Compound & Symmetry & System & Method & Remark & Result \\
\hline
Au₂TiSc & Pmm2 & 3 + 3 superlattice & SevenNet-l3i5 (machine-learned potential) & - & ΔEf -0.60 eV atom⁻¹ \\
ordered ScSe₀.₈S₀.₂ (100) surface & I4/m & 8.5 Å film & DFT (PBEsol) & - & surface energy 0.82 J/m² \\
AsSF & P21/m & - & hybrid DFT (HSE06) & - & computed lowest direct bandgap 3.57 eV; computed band gap with SOC 3.43 eV \\
Ag₂SrSiS₃Se & P1 & on the lattice of BaAg2SiS3Se & hybrid DFT (HSE06) & doubtful & lowest optical phonon frequency at Γ (imaginary shown as negative) 15.01 1/cm \\
GaV₂Nb (101) surface & P4₂/mmc & - & DFT (r2SCAN) & - & work function φ 4.28 eV \\
TaPt2 & Immm & (001) surface, 12.7 Å film & hybrid DFT (HSE06) & - & average DOS within approximately ±0.2 eV of the Fermi level 0.685 states/eV per atom \\
Au₂ZnSiTe₄ & I4̄ & - & DFT (r2SCAN) & - & calculated density 7.14 g/cm³; ΔE vs. competing phases 67 meV/atom; E_coh per atom 2.91 eV atom⁻¹ \\
Mg₂Ra₃As₄ & C2/m & - & hybrid DFT (HSE06) & - & computed lowest direct bandgap 0.30 eV; computed band gap with SOC 0.18 eV; computed lowest direct energy gap with spin–orbit effects 0.27 eV \\
amorphous hafnium aluminum oxynitride (Hf₀.₉Al₀.₁O₁.₅₆₇N₀.₂₅₅) & - & - & r2SCAN+rVV10 & a learned potential made the glass & Cahill-Watson-Pohl minimum thermal conductivity at T = 300 K 0.90 W/m·K; high-temperature k_min from the Cahill model 1.0 W/m·K; longitudinal sound speed cL 4.64 km s⁻¹; S-wave velocity 2.47 km s⁻¹ \\
YMgTiS4 & Imma & - & DFT (r2SCAN) & - & magnetization M 0.00 μ_B/atom \\
Sn₂CaAs₂ & R3̄m & - & r2SCAN+rVV10 & - & computed energy gap 0.00 eV \\
Os₂BaO₈ & C2/m & - & r2SCAN+rVV10 & - & E(VB) − E(VB−1) in the spin channel of the valence-band maximum 0.00 eV \\
Bi₅Gd₉O₅ & P4/n & - & DFT (r2SCAN) & - & ⟨V_Bader⟩(Gd) 18.4 Å³; ⟨V_Bader⟩(Bi) 44.9 Å³; ⟨V_Bader⟩(O) 14.1 Å³ \\
GeH₂SI₂ & Cmc2₁ & - & r2SCAN+rVV10 & - & conduction-band density-of-states effective mass 1.8 mₑ; effective conduction band density of states (300 K) 6e+19 per cm³; gap to the next-higher conduction band 0.13 eV; hole effective mass 0.68 mₑ; hole DOS effective mass 2.4 mₑ; effective density of states in the valence band at 300 K 9.5e+19 per cm³ \\
SnAlAu & Pmmn & 2 + 2 superlattice & hybrid DFT (HSE06) & - & average DOS within approximately ±0.4 eV of the Fermi level 0.251 states/eV per atom \\
Ni₄VNb & C2/m & - & DFT (r2SCAN) & - & D(EF) 0.68 per eV per atom \\